Calculated properties

## SnGeSb4Te8 in No. 8
PET-OMAD-S+D3(BJ) (machine-learned potential) results
volume of the unit cell (28 atoms): 809.4 Å³

## Ga5N2PAs2 in No. 8
SevenNet-l3i5 (machine-learned potential) results
volume of the unit cell (Z = 2): 350.4 Å³

## NiCoGe2Si2 in No. 160
r2SCAN+rVV10 results
volume of the unit cell (hexagonal axes, 18 atoms): 245.8 Å³

## Sr5Ta4O15 in No. 164
r2SCAN+rVV10 results
volume of the unit cell: 316.6 Å³
number of formula units Z: 1